Calculated properties

| Formula | Space group | Theory | Result |
|---|---|---|---|
| Ba2Ge5S12 | P1 | HSEsol | computed lowest direct bandgap 2.78 eV; ρ 3.74 g/cm3 |
| caesium auride (CsAu) | Cmcm | HSE06 | computed lowest direct bandgap 0.43 eV |
| CsPb2Cl9 | P63/mmc | HSE06 | computed lowest direct bandgap 2.25 eV |
| Na2Ni2TiO5 | Cm | r²SCAN+U | computed lowest direct bandgap 1.59 eV |